| crystal | space group | theory | result |
|---|---|---|---|
| Y4CoIrPd | P2/m | HSE06 | volume 22 Å³/atom |
| Ba2TiS4 | Pnma | r2SCAN and r2SCAN+rVV10 | electronic permittivity 5.28; ionic permittivity 9.81; refractive index 2.30; birefringence 0.104; reflectance below the gap 0.155; electronic polarisability 26.8 Å³ per formula unit |